HSE06 hybrid DFT gives Sr6AlIr2O12 in C2/m a calculated energy band gap of 0.65 eV.
r2SCAN meta-GGA predicts that Fe4Al3Si in I4/mmm has a largest atomic magnetic moment of 1.80 μB, a saturation magnetization of 0.00 T, an absolute DOS spin polarization at E_F of 0.00 % and an energy of the lowest non-ferromagnetic order relative to the ferromagnetic state of -37 meV per magnetic atom.
rev-vdW-DF2 gives a sheet of SnGeSb4Te8 in C2/m (1 layer) a calculated E_g (direct) of 0.766 eV.
r²SCAN+rVV10 predicts that Sn2Sb in I4/mmm has a density of electronic states at ε_F of 0.46 per eV per atom.
r2SCAN meta-GGA predicts that LaNi4Ga6 in P-6m2 has a density of electronic states at ε_F of 0.49 per eV per atom.
r2SCAN meta-GGA gives Cs2ZnPb in Cmcm a Zn quadrupolar coupling constant C_Q (absolute value) of 34.5 MHz, a highest ν_NQR(Zn) of 10.0 MHz, an electric field gradient (EFG) V_zz at lead nuclei of 8.46 ×10²¹ V/m² and a η of the EFG at Pb of 0.68.
HSE06 hybrid DFT predicts that Ag3HfF8 in Pm-3m has a largest magnitude of the magnetisation integrated over one Ag-centred atomic sphere of 0.26 μB.
r²SCAN+rVV10 predicts that Sr4YSe5 in I4/m has a calculated energy band gap of 0.00 eV.
r2SCAN meta-GGA predicts that the (0001) surface of In6IrO12 in R-3 (terminated by 3 O over 3 O and 3 In) has an E − E_VBM of occupied surface states of 0.11 eV and a tensile surface stress τ averaged over in-plane directions of 2.9 N/m.
r2SCAN meta-GGA gives ScAl2Ge2 in P-3m1 an imaginary part of the dielectric constant due to interband transitions at 0.5 eV of 6.5, an imaginary part of the dielectric constant due to interband transitions at 0.75 eV of 19, an imaginary part of the dielectric constant due to interband transitions at 1 eV of 20, an imaginary part of the dielectric constant due to interband transitions at 1.25 eV of 18, an imaginary part of the dielectric constant due to interband transitions at 1.5 eV of 19 and an imaginary part of the dielectric constant due to interband transitions at 2 eV of 19.
HSE06 hybrid DFT gives interstitial Ta (Ta_i) in wolframite-type ScTaO4 (remark: further charges may be stable) an ε(2-/3-) − E_v of 5.37 eV and an E_c − ε(2-/3-) of 0.45 eV.
DFT (PBEsol) predicts that delafossite CuInO2 (-1.5% uniaxial strain along [11-20]) has a lowest optical phonon frequency at Γ (imaginary shown as negative) of 125.0 cm⁻¹.
r2SCAN meta-GGA gives the Cu_Sn + Sn_Cu antisite pair in kiddcreekite Cu6SnWS8 (charge: 0) a site-exchange energy for two neighboring atoms of 3.17 eV.
HSE06+D3 predicts that CuScTe2 in I-42d has a total magnetic moment per atom of 0.00 μB per atom.
TM gives ScSiO in R-3m (remark: doubtful: the gap is so narrow that the bands may be inverted) a conduction-band effective mass of 0.81 m_0.
r²SCAN+rVV10 predicts that Hg2SnS in P21/m has an imaginary part of the dielectric constant due to interband transitions at 0.5 eV of 17, an imaginary part of the dielectric constant due to interband transitions at 0.75 eV of 12, an imaginary part of the dielectric constant due to interband transitions at 1 eV of 15, an imaginary part of the dielectric constant due to interband transitions at 1.25 eV of 13, an imaginary part of the dielectric constant due to interband transitions at 1.5 eV of 18 and an imaginary part of the dielectric constant due to interband transitions at 2 eV of 23.
r2SCAN meta-GGA predicts that Ti3Zn4 in R-3 has a ΔE_f of -0.19 eV/atom.
mBEEF gives W2NiPt in I4/mmm (remark: doubtful: it includes the strain energy of another functional's geometry) a ΔE relative to the Pmmm configuration of 14.30 meV per atom.
r2SCAN meta-GGA predicts that Sr2YHfO6 in P21/c has a stiffness matrix element C46 of 3.8 GPa.
r2SCAN meta-GGA gives RhAgZn4 in C2/m a mean Bader charge on rhodium atoms of -0.68 e, a mean Bader charge on silver atoms of -0.31 e and a mean Bader charge on zinc atoms of 0.25 e.
r2SCAN meta-GGA predicts that PtSO4 in C2/c has a hole effective mass at 10° from the normal to the ab plane of 2.2 m_0, an effective mass of holes in the b direction of 4.8 m_0 and a hole effective mass at 10° from the a axis of 6.1 m_0.
r2SCAN meta-GGA predicts that BePuF5 in C2/c has a mean atomic volume of 16.8 Å^3/atom.
r2SCAN meta-GGA gives La2Zr2O7 pyrochlore an α_e of 2.97, a polaron binding energy for electrons of 219 meV, an electron polaron effective mass of 2.3 m_0 and a mean energy of the longitudinal polar phonons of 71 meV.
r²SCAN+U predicts that MnIn2HfO6 in R3 has a stiffness matrix element C15 of -0.7 GPa.